Task: estimate the r2SCAN+rVV10 result for triclinic PuHCl3 (No. 2).
Answer: DOS effective mass md* of the conduction band 9.0 m_0, NC (300 K) 6.8e+20 cm⁻³, spacing of the two lowest conduction bands in the spin channel of the CBM 0.01 eV, energy of the opposite-spin conduction band minimum above the CBM 1.63 eV, effective mass (holes) 50 m_0 and valence-band density-of-states effective mass 9.0 m_0

Q: What does r2SCAN+rVV10 give for triclinic C9H5ClN2OS (No. 2)?
A: The DOS effective mass md* of the conduction band is 6.5 m_0, the NC (300 K) is 4.1e+20 cm⁻³, the spacing of the two lowest CBs is 0.03 eV, the effective mass (holes) is 4.7 m_0, the valence-band density-of-states effective mass is 7.4 m_0 and the valence band effective density of states Nv at 300 K is 5.1e+20 cm⁻³.

Q: What does r2SCAN meta-GGA give for orthorhombic Mg2CdS3 (No. 43)?
A: The DOS effective mass md* of the conduction band is 0.27 m_0, the NC (300 K) is 3.5e+18 cm⁻³, the spacing of the two lowest CBs is 0.92 eV, the effective mass (holes) is 1.5 m_0, the valence-band density-of-states effective mass is 3.4 m_0 and the valence band effective density of states Nv at 300 K is 1.5e+20 cm⁻³.

Task: estimate the r2SCAN meta-GGA result for FrBa2Nb3O10 (P4/mmm).
Answer: DOS effective mass md* of the conduction band 0.88 m_0, NC (300 K) 2.1e+19 cm⁻³, spacing of the two lowest CBs 0.54 eV, effective mass (holes) 1.9 m_0, valence-band density-of-states effective mass 3.6 m_0 and valence band effective density of states Nv at 300 K 1.7e+20 cm⁻³

Q: What does r2SCAN+rVV10 give for C10H12CdO8 (C2/c)?
A: The DOS effective mass md* of the conduction band is 8.4 m_0, the NC (300 K) is 6.1e+20 cm⁻³, the spacing of the two lowest CBs is 0.00 eV, the effective mass (holes) is 7.2 m_0, the valence-band density-of-states effective mass is 13 m_0 and the valence band effective density of states Nv at 300 K is 1.2e+21 cm⁻³.

Q: What does r2SCAN meta-GGA give for Ac2CrTeO8 (P-1)?
A: The DOS effective mass md* of the conduction band is 11 m_0, the NC (300 K) is 9.2e+20 cm⁻³, the spacing of the two lowest conduction bands in the spin channel of the CBM is 0.92 eV, the effective mass (holes) is 7.5 m_0, the valence-band density-of-states effective mass is 6.5 m_0 and the valence band effective density of states Nv at 300 K is 4.1e+20 cm⁻³.

Q: What does r2SCAN+rVV10 give for orthorhombic C3H6ClN3O4 (No. 36)?
A: The DOS effective mass md* of the conduction band is 6.7 m_0, the NC (300 K) is 4.3e+20 cm⁻³, the spacing of the two lowest CBs is 0.00 eV, the effective mass (holes) is 6.6 m_0, the valence-band density-of-states effective mass is 10 m_0 and the valence band effective density of states Nv at 300 K is 8e+20 cm⁻³.

Task: estimate the r2SCAN+U result for rhombohedral PbNi(SeO4)2 (No. 148).
Answer: DOS effective mass md* of the conduction band 0.48 m_0, NC (300 K) 8.2e+18 cm⁻³, spacing of the two lowest conduction bands in the spin channel of the CBM 0.72 eV, energy of the opposite-spin conduction band minimum above the CBM 0.06 eV, effective mass (holes) 6.1 m_0 and valence-band density-of-states effective mass 9.0 m_0

Q: What does r2SCAN+rVV10 give for rhombohedral TlGdS2 (No. 166)?
A: The DOS effective mass md* of the conduction band is 3.2 m_0, the NC (300 K) is 1.4e+20 cm⁻³, the spacing of the two lowest conduction bands in the spin channel of the CBM is 0.03 eV, the effective mass (holes) is 0.40 m_0, the valence-band density-of-states effective mass is 0.44 m_0 and the valence band effective density of states Nv at 300 K is 7.3e+18 cm⁻³.

Task: estimate the r2SCAN meta-GGA result for AcIO5 (C2/c).
Answer: DOS effective mass md* of the conduction band 0.58 m_0, NC (300 K) 1.1e+19 cm⁻³, spacing of the two lowest CBs 1.76 eV, effective mass (holes) 4.8 m_0, valence-band density-of-states effective mass 4.9 m_0 and valence band effective density of states Nv at 300 K 2.7e+20 cm⁻³

Task: estimate the r2SCAN meta-GGA result for CuTi2O5 (C2/c).
Answer: DOS effective mass md* of the conduction band 11 m_0, NC (300 K) 9.3e+20 cm⁻³, spacing of the two lowest conduction bands in the spin channel of the CBM 0.89 eV, effective mass (holes) 3.6 m_0, valence-band density-of-states effective mass 3.4 m_0 and valence band effective density of states Nv at 300 K 1.6e+20 cm⁻³

Task: estimate the r2SCAN+rVV10 result for tetragonal CsSnIBr2 (No. 123).
Answer: DOS effective mass md* of the conduction band 0.32 m_0, NC (300 K) 4.5e+18 cm⁻³, spacing of the two lowest CBs 0.14 eV, effective mass (holes) 0.046 m_0, valence-band density-of-states effective mass 0.042 m_0 and valence band effective density of states Nv at 300 K 2.2e+17 cm⁻³

Q: What does r2SCAN meta-GGA give for KNbS6 (Cc)?
A: The DOS effective mass md* of the conduction band is 10 m_0, the NC (300 K) is 8.3e+20 cm⁻³, the spacing of the two lowest CBs is 0.08 eV, the effective mass (holes) is 4.3 m_0, the valence-band density-of-states effective mass is 6.1 m_0 and the valence band effective density of states Nv at 300 K is 3.7e+20 cm⁻³.

Q: What does r2SCAN meta-GGA give for K5Li2NdF10 (Pnma)?
A: The DOS effective mass md* of the conduction band is 0.60 m_0, the NC (300 K) is 1.2e+19 cm⁻³, the spacing of the two lowest CBs is 0.15 eV, the effective mass (holes) is 18 m_0, the valence-band density-of-states effective mass is 14 m_0 and the valence band effective density of states Nv at 300 K is 1.4e+21 cm⁻³.

Task: estimate the r2SCAN+U+rVV10 result for monoclinic Pb3VBr2Cl6 (No. 12).
Answer: DOS effective mass md* of the conduction band 1.1 m_0, NC (300 K) 3.1e+19 cm⁻³, spacing of the two lowest conduction bands in the spin channel of the CBM 0.26 eV, valence-band density-of-states effective mass 16 m_0, valence band effective density of states Nv at 300 K 1.6e+21 cm⁻³ and ΔE to next VB (same spin) 0.01 eV

Q: What does r2SCAN meta-GGA give for NaCu2F6 (C2/m)?
A: The DOS effective mass md* of the conduction band is 9.5 m_0, the NC (300 K) is 7.3e+20 cm⁻³, the spacing of the two lowest conduction bands in the spin channel of the CBM is 0.27 eV, the energy of the opposite-spin conduction band minimum above the CBM is 4.86 eV, the effective mass (holes) is 17 m_0 and the valence-band density-of-states effective mass is 14 m_0.

Task: estimate the r2SCAN+rVV10 result for orthorhombic RbDyZnTe3 (No. 63).
Answer: DOS effective mass md* of the conduction band 1.1 m_0, NC (300 K) 2.7e+19 cm⁻³, spacing of the two lowest CBs 0.23 eV, effective mass (holes) 0.44 m_0, valence-band density-of-states effective mass 0.72 m_0 and valence band effective density of states Nv at 300 K 1.5e+19 cm⁻³

Q: What does r2SCAN meta-GGA give for AgMg2AlS4 (I-42m)?
A: The DOS effective mass md* of the conduction band is 0.27 m_0, the NC (300 K) is 3.4e+18 cm⁻³, the spacing of the two lowest CBs is 0.43 eV, the effective mass (holes) is 2.4 m_0, the valence-band density-of-states effective mass is 5.6 m_0 and the valence band effective density of states Nv at 300 K is 3.3e+20 cm⁻³.

Q: What does r2SCAN+U give for triclinic La4Co3MnO12 (No. 2)?
A: The DOS effective mass md* of the conduction band is 2.3 m_0, the NC (300 K) is 8.5e+19 cm⁻³, the spacing of the two lowest conduction bands in the spin channel of the CBM is 0.10 eV, the energy of the opposite-spin conduction band minimum above the CBM is 1.03 eV, the effective mass (holes) is 0.49 m_0 and the valence-band density-of-states effective mass is 0.69 m_0.

Q: What does r2SCAN+U give for orthorhombic CaUO3 (No. 51)?
A: The DOS effective mass md* of the conduction band is 1.0 m_0, the NC (300 K) is 2.5e+19 cm⁻³, the spacing of the two lowest conduction bands in the spin channel of the CBM is 0.35 eV, the effective mass (holes) is 21 m_0, the valence-band density-of-states effective mass is 17 m_0 and the valence band effective density of states Nv at 300 K is 1.8e+21 cm⁻³.

Task: estimate the r2SCAN+rVV10 result for rhombohedral K2PbHgBr6 (No. 146).
Answer: DOS effective mass md* of the conduction band 0.92 m_0, NC (300 K) 2.2e+19 cm⁻³, spacing of the two lowest CBs 2.63 eV, effective mass (holes) 0.80 m_0, valence-band density-of-states effective mass 2.1 m_0 and valence band effective density of states Nv at 300 K 7.7e+19 cm⁻³

Q: What does r2SCAN+U give for Sr2NiHfO6 (Fm-3m)?
A: The DOS effective mass md* of the conduction band is 4.7 m_0, the NC (300 K) is 2.6e+20 cm⁻³, the spacing of the two lowest CBs is 0.00 eV, the effective mass (holes) is 1.9 m_0, the valence-band density-of-states effective mass is 5.5 m_0 and the valence band effective density of states Nv at 300 K is 3.3e+20 cm⁻³.

Q: What does r2SCAN+rVV10 give for trigonal NaPmMgBr6 (No. 163)?
A: The DOS effective mass md* of the conduction band is 6.7 m_0, the NC (300 K) is 4.4e+20 cm⁻³, the spacing of the two lowest CBs is 0.00 eV, the effective mass (holes) is 2.1 m_0, the valence-band density-of-states effective mass is 3.8 m_0 and the valence band effective density of states Nv at 300 K is 1.8e+20 cm⁻³.

Q: What does r2SCAN+U+rVV10 give for Ba2VCl6 (P21/c)?
A: The DOS effective mass md* of the conduction band is 12 m_0, the NC (300 K) is 1e+21 cm⁻³, the spacing of the two lowest conduction bands in the spin channel of the CBM is 0.09 eV, the valence-band density-of-states effective mass is 27 m_0, the valence band effective density of states Nv at 300 K is 3.4e+21 cm⁻³ and the ΔE to next VB (same spin) is 0.01 eV.

Task: estimate the r2SCAN meta-GGA result for trigonal AgNb(AsO4)2 (No. 164).
Answer: DOS effective mass md* of the conduction band 1.8 m_0, NC (300 K) 5.8e+19 cm⁻³, spacing of the two lowest CBs 0.34 eV, effective mass (holes) 4.7 m_0, valence-band density-of-states effective mass 10 m_0 and valence band effective density of states Nv at 300 K 8.1e+20 cm⁻³

Q: What does r2SCAN meta-GGA give for hexagonal Ca3AlN3 (No. 176)?
A: The DOS effective mass md* of the conduction band is 0.27 m_0, the NC (300 K) is 3.6e+18 cm⁻³, the spacing of the two lowest CBs is 1.38 eV, the effective mass (holes) is 2.2 m_0, the valence-band density-of-states effective mass is 3.6 m_0 and the valence band effective density of states Nv at 300 K is 1.7e+20 cm⁻³.

Task: estimate the r2SCAN+rVV10 result for rhombohedral PbInSeI (No. 160).
Answer: DOS effective mass md* of the conduction band 1.3 m_0, NC (300 K) 3.6e+19 cm⁻³, spacing of the two lowest CBs 1.34 eV, effective mass (holes) 0.21 m_0, valence-band density-of-states effective mass 0.20 m_0 and valence band effective density of states Nv at 300 K 2.2e+18 cm⁻³

Q: What does r2SCAN+rVV10 give for Ba2YScTe5 (Cmc21)?
A: The DOS effective mass md* of the conduction band is 0.52 m_0, the NC (300 K) is 9.5e+18 cm⁻³, the spacing of the two lowest CBs is 0.44 eV, the effective mass (holes) is 0.45 m_0, the valence-band density-of-states effective mass is 0.53 m_0 and the valence band effective density of states Nv at 300 K is 9.7e+18 cm⁻³.

Task: estimate the r2SCAN meta-GGA result for KLuMo2O8 (Pbcn).
Answer: DOS effective mass md* of the conduction band 5.2 m_0, NC (300 K) 3e+20 cm⁻³, spacing of the two lowest CBs 0.00 eV, effective mass (holes) 3.3 m_0, valence-band density-of-states effective mass 7.1 m_0 and valence band effective density of states Nv at 300 K 4.7e+20 cm⁻³

Task: estimate the r2SCAN meta-GGA result for monoclinic Sr5Si2N6 (No. 12).
Answer: DOS effective mass md* of the conduction band 0.46 m_0, NC (300 K) 7.8e+18 cm⁻³, spacing of the two lowest CBs 0.56 eV, effective mass (holes) 2.2 m_0, valence-band density-of-states effective mass 3.3 m_0 and valence band effective density of states Nv at 300 K 1.5e+20 cm⁻³

Task: estimate the r2SCAN+U result for MgFe4(PO4)4 (P-1).
Answer: DOS effective mass md* of the conduction band 17 m_0, NC (300 K) 1.8e+21 cm⁻³, spacing of the two lowest conduction bands in the spin channel of the CBM 0.09 eV, valence-band density-of-states effective mass 25 m_0, valence band effective density of states Nv at 300 K 3.2e+21 cm⁻³ and ΔE to next VB (same spin) 0.97 eV

Q: What does r2SCAN+U give for orthorhombic LiNiPdO4 (No. 74)?
A: The DOS effective mass md* of the conduction band is 4.8 m_0, the NC (300 K) is 2.6e+20 cm⁻³, the spacing of the two lowest conduction bands in the spin channel of the CBM is 0.00 eV, the energy of the opposite-spin conduction band minimum above the CBM is 0.92 eV, the effective mass (holes) is 2.3 m_0 and the valence-band density-of-states effective mass is 2.1 m_0.